Computed values

AcNpN2I [P21/m] by r²SCAN+rVV10 shifted to the HSE06 gap => calculated absorption threshold measured from the band-gap energy 0.03 eV, direct absorption edge (α = 10 μm⁻¹) 2.29 eV, direct absorption coefficient at 589 nm 0.00 per μm, maximum theoretical PV efficiency for a 0.5-micrometer-thick absorber (direct absorption only) 16.4 %
C21H15BrO [Cc] by r²SCAN+rVV10 shifted to the HSE06 gap => calculated absorption threshold measured from the band-gap energy 0.02 eV, direct absorption edge (α = 10 μm⁻¹) 2.93 eV, direct absorption coefficient at 589 nm 0.00 per μm, maximum theoretical PV efficiency for a 0.5-micrometer-thick absorber (direct absorption only) 5.5 %
Na2CdPuSe4 [P2/m] by r²SCAN+rVV10 shifted to the HSE06 gap => calculated absorption threshold measured from the band-gap energy 0.24 eV, direct absorption edge (α = 10 μm⁻¹) 1.51 eV, direct absorption coefficient at 589 nm 8.9 per μm, maximum theoretical PV efficiency for a 0.5-micrometer-thick absorber (direct absorption only) 25.7 %
Cd2Ge2AsP3 [C2] by r²SCAN shifted to the HSE06 gap => calculated absorption threshold measured from the band-gap energy 0.22 eV, direct absorption edge (α = 10 μm⁻¹) 2.35 eV, direct absorption coefficient at 589 nm 5.0 per μm, maximum theoretical PV efficiency for a 0.5-micrometer-thick absorber (direct absorption only) 27.7 %
BaCe2ZnP4 [Cmcm] by r²SCAN+rVV10 shifted to the HSE06 gap => calculated absorption threshold measured from the band-gap energy 0.20 eV, direct absorption edge (α = 10 μm⁻¹) 1.34 eV, direct absorption coefficient at 589 nm 49 per μm, maximum theoretical PV efficiency for a 0.5-micrometer-thick absorber (direct absorption only) 25.4 %
CaGd2Te4 [P2/m] by r²SCAN+rVV10 shifted to the HSE06 gap => calculated absorption threshold measured from the band-gap energy 0.86 eV, direct absorption edge (α = 10 μm⁻¹) 2.36 eV, direct absorption coefficient at 589 nm 1.2 per μm, maximum theoretical PV efficiency for a 0.5-micrometer-thick absorber (direct absorption only) 12.5 %
LiCu2AsSe4 [I-42m] by r²SCAN shifted to the HSE06 gap => calculated absorption threshold measured from the band-gap energy 0.02 eV, direct absorption edge (α = 10 μm⁻¹) 1.38 eV, direct absorption coefficient at 589 nm 34 per μm, maximum theoretical PV efficiency for a 0.5-micrometer-thick absorber (direct absorption only) 29.7 %
CsV(PO4)2 [C2/m] by r²SCAN shifted to the HSE06 gap => calculated absorption threshold measured from the band-gap energy 0.24 eV, direct absorption edge (α = 10 μm⁻¹) 2.70 eV, direct absorption coefficient at 589 nm 0.00 per μm, maximum theoretical PV efficiency for a 0.5-micrometer-thick absorber (direct absorption only) 12.0 %
Ge3TeSe2 [P21/m] by r²SCAN+rVV10 shifted to the HSE06 gap => calculated absorption threshold measured from the band-gap energy 0.79 eV, direct absorption edge (α = 10 μm⁻¹) 1.65 eV, direct absorption coefficient at 589 nm 27 per μm, maximum theoretical PV efficiency for a 0.5-micrometer-thick absorber (direct absorption only) 8.0 %
chalcopyrite zinc silicon phosphide by r²SCAN shifted to the HSE06 gap => calculated absorption threshold measured from the band-gap energy 0.93 eV, direct absorption edge (α = 10 μm⁻¹) 3.46 eV, direct absorption coefficient at 589 nm 0.00 per μm, maximum theoretical PV efficiency for a 0.5-micrometer-thick absorber (direct absorption only) 3.6 %
CeY2PuO8 [Pmmm] by r²SCAN shifted to the HSE06 gap => calculated absorption threshold measured from the band-gap energy 0.51 eV, direct absorption edge (α = 10 μm⁻¹) 2.22 eV, direct absorption coefficient at 589 nm 0.39 per μm, maximum theoretical PV efficiency for a 0.5-micrometer-thick absorber (direct absorption only) 15.4 %
ZnCrTiS4 [Imma] by r²SCAN shifted to the HSE06 gap => calculated absorption threshold measured from the band-gap energy 0.21 eV, direct absorption edge (α = 10 μm⁻¹) 1.81 eV, direct absorption coefficient at 589 nm 20 per μm, maximum theoretical PV efficiency for a 0.5-micrometer-thick absorber (direct absorption only) 24.2 %
PdIrVO6 [P-31c] by r²SCAN shifted to the HSE06 gap => calculated absorption threshold measured from the band-gap energy 0.01 eV, direct absorption edge (α = 10 μm⁻¹) 0.86 eV, direct absorption coefficient at 589 nm 75 per μm, maximum theoretical PV efficiency for a 0.5-micrometer-thick absorber (direct absorption only) 26.3 %
SrCeCuSeS2 [Cmcm] by r²SCAN shifted to the HSE06 gap => calculated absorption threshold measured from the band-gap energy 0.55 eV, direct absorption edge (α = 10 μm⁻¹) 4.07 eV, direct absorption coefficient at 589 nm 0.00 per μm, maximum theoretical PV efficiency for a 0.5-micrometer-thick absorber (direct absorption only) 4.2 %
CuMgF6 [P312] by r²SCAN shifted to the HSE06 gap => calculated absorption threshold measured from the band-gap energy 0.12 eV, direct absorption edge (α = 10 μm⁻¹) 1.99 eV, direct absorption coefficient at 589 nm 25 per μm, maximum theoretical PV efficiency for a 0.5-micrometer-thick absorber (direct absorption only) 22.5 %
Li4CrRhO6 [P1] by r²SCAN+U shifted to the HSE06 gap => calculated absorption threshold measured from the band-gap energy 0.08 eV, direct absorption edge (α = 10 μm⁻¹) 1.97 eV, direct absorption coefficient at 589 nm 26 per μm, maximum theoretical PV efficiency for a 0.5-micrometer-thick absorber (direct absorption only) 24.2 %
Rb2Se2 [P-62m] by r²SCAN+rVV10 shifted to the HSE06 gap => calculated absorption threshold measured from the band-gap energy 2.04 eV, direct absorption edge (α = 10 μm⁻¹) 4.58 eV, direct absorption coefficient at 589 nm 0.00 per μm, maximum theoretical PV efficiency for a 0.5-micrometer-thick absorber (direct absorption only) 6.6 %
Sr2CoRhO5 [Cmc21] by r²SCAN+U shifted to the HSE06 gap => calculated absorption threshold measured from the band-gap energy 0.01 eV, direct absorption edge (α = 10 μm⁻¹) 2.25 eV, direct absorption coefficient at 589 nm 0.00 per μm, maximum theoretical PV efficiency for a 0.5-micrometer-thick absorber (direct absorption only) 18.7 %
Ca6Bi3P [C2/m] by r²SCAN+rVV10 shifted to the HSE06 gap => calculated absorption threshold measured from the band-gap energy 0.09 eV, direct absorption edge (α = 10 μm⁻¹) 1.87 eV, direct absorption coefficient at 589 nm 15 per μm, maximum theoretical PV efficiency for a 0.5-micrometer-thick absorber (direct absorption only) 30.3 %
RbCuMoBr6 [C2] by r²SCAN+U+rVV10 shifted to the HSE06 gap => calculated absorption threshold measured from the band-gap energy 0.21 eV, direct absorption edge (α = 10 μm⁻¹) 1.95 eV, direct absorption coefficient at 589 nm 4.9 per μm, maximum theoretical PV efficiency for a 0.5-micrometer-thick absorber (direct absorption only) 23.8 %
Tl2RuBrCl5 [Fmm2] by r²SCAN+rVV10 shifted to the HSE06 gap => calculated absorption threshold measured from the band-gap energy 0.08 eV, direct absorption edge (α = 10 μm⁻¹) 2.46 eV, direct absorption coefficient at 589 nm 4.3 per μm, maximum theoretical PV efficiency for a 0.5-micrometer-thick absorber (direct absorption only) 20.9 %
CsK2Au3P2 [R-3m] by r²SCAN+rVV10 shifted to the HSE06 gap => calculated absorption threshold measured from the band-gap energy 0.04 eV, direct absorption edge (α = 10 μm⁻¹) 2.17 eV, direct absorption coefficient at 589 nm 7.4 per μm, maximum theoretical PV efficiency for a 0.5-micrometer-thick absorber (direct absorption only) 28.1 %
C12H12B2F4N4O [P21] by r²SCAN+rVV10 shifted to the HSE06 gap => calculated absorption threshold measured from the band-gap energy 0.20 eV, direct absorption edge (α = 10 μm⁻¹) 3.07 eV, direct absorption coefficient at 589 nm 0.00 per μm
Rb2YBiSe4 [P2/m] by r²SCAN+rVV10 shifted to the HSE06 gap => calculated absorption threshold measured from the band-gap energy 0.31 eV, direct absorption edge (α = 10 μm⁻¹) 3.18 eV, direct absorption coefficient at 589 nm 0.00 per μm, maximum theoretical PV efficiency for a 0.5-micrometer-thick absorber (direct absorption only) 7.8 %
TbSF [P4/nmm] by r²SCAN shifted to the HSE06 gap (remark: 4f levels left out) => calculated absorption threshold measured from the band-gap energy 0.45 eV, direct absorption edge (α = 10 μm⁻¹) 4.10 eV, direct absorption coefficient at 589 nm 0.00 per μm, maximum theoretical PV efficiency for a 0.5-micrometer-thick absorber (direct absorption only) 9.8 %
ordered BiTe0.5S2.5 [Cmcm] by r²SCAN shifted to the HSE06 gap+SOC => calculated absorption threshold measured from the band-gap energy 0.17 eV, direct absorption edge (α = 10 μm⁻¹) 0.93 eV, direct absorption coefficient at 589 nm 29 per μm, maximum theoretical PV efficiency for a 0.5-micrometer-thick absorber (direct absorption only) 17.8 %
NaAgSe [Pnma] by r²SCAN shifted to the HSE06 gap => calculated absorption threshold measured from the band-gap energy 0.09 eV, direct absorption edge (α = 10 μm⁻¹) 2.38 eV, direct absorption coefficient at 589 nm 8.2 per μm, maximum theoretical PV efficiency for a 0.5-micrometer-thick absorber (direct absorption only) 24.5 %
Bi2SeCl2 [C2/m] by r²SCAN shifted to the HSE06 gap+SOC => calculated absorption threshold measured from the band-gap energy 0.13 eV, direct absorption edge (α = 10 μm⁻¹) 0.55 eV, direct absorption coefficient at 589 nm 12 per μm, maximum theoretical PV efficiency for a 0.5-micrometer-thick absorber (direct absorption only) 4.3 %
Ba4CaCu2V4F28 [C2] by r²SCAN+U shifted to the HSE06 gap => calculated absorption threshold measured from the band-gap energy 0.01 eV, direct absorption edge (α = 10 μm⁻¹) 2.71 eV, direct absorption coefficient at 589 nm 1.0 per μm, maximum theoretical PV efficiency for a 0.5-micrometer-thick absorber (direct absorption only) 9.6 %
Co2Mn3Cr(PO4)6 [P1] by r²SCAN+U shifted to the HSE06 gap => calculated absorption threshold measured from the band-gap energy 0.19 eV, direct absorption edge (α = 10 μm⁻¹) 2.61 eV, direct absorption coefficient at 589 nm 0.00 per μm, maximum theoretical PV efficiency for a 0.5-micrometer-thick absorber (direct absorption only) 16.0 %
Tl2NdTbSe4 [P2/m] by r²SCAN+rVV10 shifted to the HSE06 gap (remark: 4f levels left out) => calculated absorption threshold measured from the band-gap energy 1.10 eV, direct absorption edge (α = 10 μm⁻¹) 3.46 eV, direct absorption coefficient at 589 nm 0.027 per μm, maximum theoretical PV efficiency for a 0.5-micrometer-thick absorber (direct absorption only) 5.6 %
BaMg2As2 [I4/mmm] by r²SCAN+rVV10 shifted to the HSE06 gap => calculated absorption threshold measured from the band-gap energy 0.92 eV, direct absorption edge (α = 10 μm⁻¹) 2.66 eV, direct absorption coefficient at 589 nm 4.1 per μm, maximum theoretical PV efficiency for a 0.5-micrometer-thick absorber (direct absorption only) 10.9 %